First-principles data

[DFT-r2SCAN] V₄Ni₂P₃ (Amm2): unscreened plasma frequency = 1.29 eV, square root of the mean-square Fermi velocity = 1.38 ×10⁵ m/s, λ × ρ_0 = 44.6 ×10⁻¹⁶ Ω m², smallest principal plasma frequency = 1.10 eV, maximum plasma energy ħω_p = 1.44 eV, resistivity × MFP along the best axis = 35.7 ×10⁻¹⁶ Ω m²
[DFT-r2SCAN] Ta₂Nb₆W (P-1): unscreened plasma frequency = 6.55 eV, square root of the mean-square Fermi velocity = 4.98 ×10⁵ m/s, λ × ρ_0 = 6.29 ×10⁻¹⁶ Ω m², smallest principal plasma frequency = 6.29 eV, maximum plasma energy ħω_p = 6.75 eV, resistivity × MFP along the best axis = 6.00 ×10⁻¹⁶ Ω m²
[r²SCAN+U] Sr₃Ti₂NbO₉ (P-3m1): unscreened plasma frequency = 3.02 eV, square root of the mean-square Fermi velocity = 4.58 ×10⁵ m/s, λ × ρ_0 = 24.7 ×10⁻¹⁶ Ω m², smallest principal plasma frequency = 3.01 eV, maximum plasma energy ħω_p = 3.04 eV, resistivity × MFP along the best axis = 24.7 ×10⁻¹⁶ Ω m²
[DFT-r2SCAN] CaRu2AsP (I4mm): unscreened plasma frequency = 3.96 eV, square root of the mean-square Fermi velocity = 6.26 ×10⁵ m/s, λ × ρ_0 = 19.9 ×10⁻¹⁶ Ω m², smallest principal plasma frequency = 3.58 eV, maximum plasma energy ħω_p = 4.61 eV, resistivity × MFP along the best axis = 15.3 ×10⁻¹⁶ Ω m²